- CdPd2Te6 (cadmium palladium telluride) in Pbca: r²SCAN+rVV10 unit cell volume 953.6 Å³, number of atoms in the cell 36
- rock-salt NaBr in Fm-3m: GGA-PBE unit cell volume (8 atoms) 220.9 Å³
- NaLi3S2 in P-4m2: GGA-PBEsol unit cell volume (6 atoms) 103.1 Å³
- Pb3Ni2O5 (lead nickel oxide) in Cmmm: PET-OMat-S (machine-learned potential) unit cell volume (Z = 2) 304.1 Å³
- RuCd2 in I4/mcm: HISS unit cell volume 226.7 Å³, number of formula units Z 4
- KCuZrTe3 (potassium copper zirconium telluride) in Cmcm: r²SCAN+rVV10 unit cell volume 692.9 Å³, number of formula units Z 4
- LiCaP (lithium calcium phosphide) in F-43m: r²SCAN unit cell volume 228.5 Å³, number of atoms in the cell 12, volume per atom 19.04 Å³
- BaTiN2 in I-42d: r²SCAN unit cell volume (Z = 4) 272.7 Å³
- Bi2RuAlO6 in P4/mmm: MACE-MPA-0 (machine-learned potential) unit cell volume (Z = 1) 118.9 Å³, volume per atom 11.89 Å³
- TiVC2 (titanium vanadium carbide) in R-3m: LAK unit cell volume (hexagonal axes) 116.2 Å³, number of formula units Z 3, volume per atom 9.686 Å³
- K2TaNbO6 in Fm-3m: GGA-PBE unit cell volume 519.8 Å³, number of formula units Z 4
- Pb4Eu3BiO14 (lead europium bismuth oxide) in R-3m: r²SCAN unit cell volume (hexagonal axes, Z = 3) 947.8 Å³